First-principles data

Q: What does r2SCAN give for Au3Sr2P [Fmmm]?
A: The electric field gradient (EFG) Vzz at phosphorus nuclei is -5.18 ×10²¹ V/m² and the ηQ(P) is 0.10.

Q: What does r2SCAN+rVV10 give for V(SH)S [P21/m]?
A: The electric field gradient (EFG) Vzz at vanadium nuclei is 3.02 ×10²¹ V/m², the ηQ(V) is 0.25, the magnitude of CQ(V) is 3.80 MHz, the highest ν_NQR(V) is 0.808 MHz, the electric field gradient (EFG) Vzz at hydrogen nuclei is 1.78 ×10²¹ V/m² and the ηQ(H) is 0.01.

Task: estimate the r2SCAN result for Zn2Au9Sr [I4_1/amd].
Answer: electric field gradient (EFG) Vzz at strontium nuclei -0.81 ×10²¹ V/m², ηQ(Sr) 0.00, magnitude of CQ(Sr) 5.98 MHz, highest ν_NQR(Sr) 0.997 MHz, electric field gradient (EFG) Vzz at zinc nuclei 2.85 ×10²¹ V/m² and ηQ(Zn) 0.39

Q: What does r2SCAN give for Pt6Y2B [R-3m]?
A: The electric field gradient (EFG) Vzz at yttrium nuclei is 0.43 ×10²¹ V/m², the ηQ(Y) is 0.00, the electric field gradient (EFG) Vzz at boron nuclei is -0.32 ×10²¹ V/m², the ηQ(B) is 0.00, the magnitude of CQ(B) is 0.310 MHz and the highest ν_NQR(B) is 0.155 MHz.

Task: estimate the r2SCAN result for BiGa4Au3Ba2 [P-4m2].
Answer: electric field gradient (EFG) Vzz at barium nuclei -4.17 ×10²¹ V/m², ηQ(Ba) 0.53, magnitude of CQ(Ba) 23.8 MHz, highest ν_NQR(Ba) 12.5 MHz, electric field gradient (EFG) Vzz at bismuth nuclei -55.3 ×10²¹ V/m² and ηQ(Bi) 0.00

Q: What does r2SCAN give for alpha-AlYbB4?
A: The electric field gradient (EFG) Vzz at aluminum nuclei is 0.50 ×10²¹ V/m², the ηQ(Al) is 0.74, the magnitude of CQ(Al) is 1.77 MHz and the highest ν_NQR(Al) is 0.489 MHz.

Q: What does r2SCAN+rVV10 give for ZnBa [P6_3/mmc]?
A: The electric field gradient (EFG) Vzz at barium nuclei is 1.06 ×10²¹ V/m², the ηQ(Ba) is 0.00, the magnitude of CQ(Ba) is 6.06 MHz and the highest ν_NQR(Ba) is 3.03 MHz.

Q: What does r2SCAN give for ZnPdMg4 [I422]?
A: The electric field gradient (EFG) Vzz at magnesium nuclei is -1.54 ×10²¹ V/m², the ηQ(Mg) is 0.72, the magnitude of CQ(Mg) is 7.41 MHz, the highest ν_NQR(Mg) is 2.05 MHz, the electric field gradient (EFG) Vzz at palladium nuclei is -5.88 ×10²¹ V/m² and the ηQ(Pd) is 0.00.

Task: estimate the r2SCAN result for CaLa2Mg6 [P6/mmm].
Answer: electric field gradient (EFG) Vzz at calcium nuclei -0.21 ×10²¹ V/m², ηQ(Ca) 0.00, magnitude of CQ(Ca) 0.208 MHz, highest ν_NQR(Ca) 0.044 MHz, electric field gradient (EFG) Vzz at lanthanum nuclei 17.5 ×10²¹ V/m² and ηQ(La) 0.00

Task: estimate the r2SCAN result for Ag5Pd6Ca [Immm].
Answer: electric field gradient (EFG) Vzz at calcium nuclei -0.24 ×10²¹ V/m², ηQ(Ca) 0.86, magnitude of CQ(Ca) 0.239 MHz and highest ν_NQR(Ca) 0.047 MHz

Task: estimate the r2SCAN+rVV10 result for Nb3SIBr3Cl3 [P3m1].
Answer: electric field gradient (EFG) Vzz at niobium nuclei -10.8 ×10²¹ V/m², ηQ(Nb) 0.05, magnitude of CQ(Nb) 83.9 MHz, highest ν_NQR(Nb) 14.0 MHz, electric field gradient (EFG) Vzz at sulfur nuclei -2.19 ×10²¹ V/m² and ηQ(S) 0.00

Task: estimate the r2SCAN result for Nb5Rh6Cu [Immm].
Answer: electric field gradient (EFG) Vzz at copper nuclei 2.22 ×10²¹ V/m², ηQ(Cu) 0.69, magnitude of CQ(Cu) 11.8 MHz and highest ν_NQR(Cu) 6.34 MHz

Task: estimate the r2SCAN+rVV10 result for Mg3K2GeAs4 [C222].
Answer: electric field gradient (EFG) Vzz at potassium nuclei 0.78 ×10²¹ V/m², ηQ(K) 0.84, magnitude of CQ(K) 1.14 MHz, highest ν_NQR(K) 0.635 MHz, electric field gradient (EFG) Vzz at germanium nuclei 0.90 ×10²¹ V/m² and ηQ(Ge) 0.03

Task: estimate the r2SCAN result for Sm3Si2O8Cl [Pnma].
Answer: electric field gradient (EFG) Vzz at silicon nuclei 2.50 ×10²¹ V/m², ηQ(Si) 0.87, electric field gradient (EFG) Vzz at chlorine nuclei -5.45 ×10²¹ V/m², ηQ(Cl) 0.77, magnitude of CQ(Cl) 10.8 MHz and highest ν_NQR(Cl) 5.89 MHz

Task: estimate the r2SCAN+rVV10 result for SnLaSe [P4/nmm].
Answer: electric field gradient (EFG) Vzz at lanthanum nuclei 1.69 ×10²¹ V/m², ηQ(La) 0.00, magnitude of CQ(La) 8.40 MHz, highest ν_NQR(La) 1.80 MHz, electric field gradient (EFG) Vzz at tin nuclei -21.4 ×10²¹ V/m² and ηQ(Sn) 0.00

Q: What does r2SCAN give for BaTiNiP2 [I-4m2]?
A: The electric field gradient (EFG) Vzz at phosphorus nuclei is 4.08 ×10²¹ V/m² and the ηQ(P) is 0.88.

Task: estimate the r2SCAN result for Ca2SrS3 [Immm].
Answer: electric field gradient (EFG) Vzz at strontium nuclei -1.79 ×10²¹ V/m², ηQ(Sr) 0.85, magnitude of CQ(Sr) 13.2 MHz, highest ν_NQR(Sr) 2.07 MHz, electric field gradient (EFG) Vzz at calcium nuclei 0.59 ×10²¹ V/m² and ηQ(Ca) 0.47

Q: What does r2SCAN give for Pd2SmGe2 [I4/mmm]?
A: The electric field gradient (EFG) Vzz at palladium nuclei is 1.84 ×10²¹ V/m², the ηQ(Pd) is 0.00, the magnitude of CQ(Pd) is 29.4 MHz, the highest ν_NQR(Pd) is 8.82 MHz, the electric field gradient (EFG) Vzz at germanium nuclei is 5.36 ×10²¹ V/m² and the ηQ(Ge) is 0.00.

Q: What does r2SCAN+rVV10 give for Rb4Cl3F [Cmmm]?
A: The electric field gradient (EFG) Vzz at fluorine nuclei is 0.42 ×10²¹ V/m² and the ηQ(F) is 0.04.

Q: What does r2SCAN+rVV10 give for C8H24O4P2S [P4_2/nmc]?
A: The electric field gradient (EFG) Vzz at phosphorus nuclei is 0.37 ×10²¹ V/m², the ηQ(P) is 0.48, the electric field gradient (EFG) Vzz at oxygen nuclei is 13.5 ×10²¹ V/m², the ηQ(O) is 0.01, the magnitude of CQ(O) is 8.37 MHz and the highest ν_NQR(O) is 2.51 MHz.

Q: What does r2SCAN give for Zn5Au4Ni [P4/mmm]?
A: The electric field gradient (EFG) Vzz at nickel nuclei is -0.13 ×10²¹ V/m², the ηQ(Ni) is 0.00, the magnitude of CQ(Ni) is 0.508 MHz and the highest ν_NQR(Ni) is 0.254 MHz.

Task: estimate the r2SCAN+U result for NpSr2KO5 [Immm].
Answer: electric field gradient (EFG) Vzz at potassium nuclei 2.51 ×10²¹ V/m², ηQ(K) 0.04, magnitude of CQ(K) 3.65 MHz, highest ν_NQR(K) 1.83 MHz, electric field gradient (EFG) Vzz at strontium nuclei 6.52 ×10²¹ V/m² and ηQ(Sr) 0.67

Task: estimate the r2SCAN result for AuCoSr2N [P4/mmm].
Answer: electric field gradient (EFG) Vzz at nitrogen nuclei -2.51 ×10²¹ V/m², ηQ(N) 0.00, magnitude of CQ(N) 1.24 MHz and highest ν_NQR(N) 0.932 MHz

Task: estimate the r2SCAN result for Sn2Hf6Si [P-62m].
Answer: electric field gradient (EFG) Vzz at tin nuclei 10.0 ×10²¹ V/m², ηQ(Sn) 0.00, electric field gradient (EFG) Vzz at silicon nuclei -2.66 ×10²¹ V/m² and ηQ(Si) 0.00

Task: estimate the r2SCAN result for RuY3Ba [P6_3/mmc].
Answer: electric field gradient (EFG) Vzz at ruthenium nuclei -7.72 ×10²¹ V/m², ηQ(Ru) 0.00, magnitude of CQ(Ru) 85.8 MHz and highest ν_NQR(Ru) 25.8 MHz

Q: What does r2SCAN give for Sn3AuCu [P-1]?
A: The electric field gradient (EFG) Vzz at copper nuclei is 1.26 ×10²¹ V/m², the ηQ(Cu) is 0.89, the magnitude of CQ(Cu) is 6.71 MHz and the highest ν_NQR(Cu) is 3.77 MHz.

Task: estimate the r2SCAN+U+rVV10 result for RbSrCrCl6 [P-31c].
Answer: electric field gradient (EFG) Vzz at rubidium nuclei -0.67 ×10²¹ V/m², ηQ(Rb) 0.00, magnitude of CQ(Rb) 2.15 MHz, highest ν_NQR(Rb) 1.08 MHz, electric field gradient (EFG) Vzz at strontium nuclei 4.62 ×10²¹ V/m² and ηQ(Sr) 0.00

Q: What does r2SCAN give for Pt2Pd3Rh2 [P-1]?
A: The electric field gradient (EFG) Vzz at rhodium nuclei is -0.93 ×10²¹ V/m² and the ηQ(Rh) is 0.62.

Q: What does r2SCAN give for Sr2AmRuO6 [P21/c]?
A: The electric field gradient (EFG) Vzz at strontium nuclei is -4.63 ×10²¹ V/m², the ηQ(Sr) is 0.25, the magnitude of CQ(Sr) is 34.2 MHz, the highest ν_NQR(Sr) is 5.67 MHz, the electric field gradient (EFG) Vzz at ruthenium nuclei is 4.89 ×10²¹ V/m² and the ηQ(Ru) is 0.80.

Task: estimate the r2SCAN result for VW2Cr [P4/mmm].
Answer: electric field gradient (EFG) Vzz at vanadium nuclei 1.09 ×10²¹ V/m², ηQ(V) 0.00, magnitude of CQ(V) 1.37 MHz, highest ν_NQR(V) 0.294 MHz, electric field gradient (EFG) Vzz at tungsten nuclei 0.53 ×10²¹ V/m² and ηQ(W) 0.00

Task: estimate the r2SCAN result for GaRh3Ni3 [R-3].
Answer: electric field gradient (EFG) Vzz at nickel nuclei 1.71 ×10²¹ V/m², ηQ(Ni) 0.99, magnitude of CQ(Ni) 6.70 MHz, highest ν_NQR(Ni) 3.85 MHz, electric field gradient (EFG) Vzz at rhodium nuclei 2.34 ×10²¹ V/m² and ηQ(Rh) 0.05

Task: estimate the r2SCAN+rVV10 result for HgSr2O2I2 [C2/m].
Answer: electric field gradient (EFG) Vzz at strontium nuclei 6.68 ×10²¹ V/m², ηQ(Sr) 0.97, magnitude of CQ(Sr) 49.3 MHz, highest ν_NQR(Sr) 7.54 MHz, electric field gradient (EFG) Vzz at oxygen nuclei 12.4 ×10²¹ V/m² and ηQ(O) 0.01